- MoWS₃Te (space group Pm, #6), free-standing 2D crystal, 1-layer: r²SCAN+D3(BJ) cleavage energy 0.4 J/m^2
- PtBi2SnO6 (space group R3): MACE-MPA-0 (machine-learned potential) average volume per atom 15 Å^3/atom
- Fe3Ni7 (space group C2/m), +3% biaxial strain in the (001) plane: HSE03 DOS within ~0.2 eV of E_F 0.229 states/eV per atom, spin polarization P close to the Fermi level 2.82 %, largest atomic spin magnetic moment 3.505 μB
- Mo₂CrLi₃O₆ (space group C2/m, #12): GGA-PBEsol (remark: not the ground state) magnetic moment per atom 0.1 μB per atom
- InCs₂Sb (space group Amm2, #38): HSE calculated band gap E_g 0.6 eV
- FeZrSi (space group P4/nmm, #129): r²SCAN Curie temp. 890 K, mean-field ordering temperature 1520 K, Weiss constant θ 1520 K, magnon bandwidth 638 meV
- Zr3ZnC (space group Pm-3m): GGA-PBEsol average volume per atom 18 Å^3/atom
- chalcopyrite AlAgSe₂, with r2SCAN cell and atomic positions: B3LYP calculated band gap E_g 2.6 eV; vs lab value: band gap = 2.55 eV (chalcopyrite)
- Bi₂Ti₇ (space group P6̄2m, #189): r²SCAN spectral reflectance R(λ) at 450 nm 50 %, spectral reflectance R(λ) at 550 nm 53 %, spectral reflectance R(λ) at 633 nm 56 %, spectral reflectance R(λ) at 650 nm 56 %
- W₂BiAgO₈ (space group C2/m, #12): r²SCAN (remark: has imaginary modes) highest polar LO phonon frequency 936 1/cm
- Ga₂NiLa (space group Cmmm, #65): r²SCAN principal EFG component V_zz at the La site 4.22 ×10²¹ V/m², quadrupole asymmetry parameter for lanthanum 0.16, magnitude of e²qQ/h at the La site 21.0 MHz, highest pure quadrupole resonance frequency of lanthanum 4.50 MHz, principal EFG component V_zz at the Ni site -3.35 ×10²¹ V/m², quadrupole asymmetry parameter for nickel 0.19
- TiGd₃O (space group P4̄m2, #115), in the Gd₃ZrO lattice: MACE-MPA-0 (machine-learned potential) highest zone-center phonon frequency of the computed cell 361.9 1/cm
- PdSc₃ (space group Pnma, #62): r²SCAN principal EFG component V_zz at the Pd site 6.92 ×10²¹ V/m², quadrupole asymmetry parameter for palladium 0.02, magnitude of e²qQ/h at the Pd site 110 MHz, highest pure quadrupole resonance frequency of palladium 33.1 MHz
- AuGeSiP3 (space group Cm): r²SCAN incompressibility 94 GPa
- SnInO₂ (space group R3̄m, #166): r²SCAN average Bader volume of In 11.8 Å^3, average Bader volume of Sn 24.0 Å^3, average Bader volume of O 13.7 Å^3
- Pu₃CuTl₂O₁₂ (space group C2/m, #12): r²SCAN electron density-of-states effective mass 4.1 m0, 300 K effective density of conduction-band states N_C 2e+20 per cm³, energy distance to the next-lowest conduction band with the same spin orientation 0.13 eV, effective mass of holes 2.1 m0, density of states effective mass of holes 2.6 m0, N_v at 300 K 1.1e+20 per cm³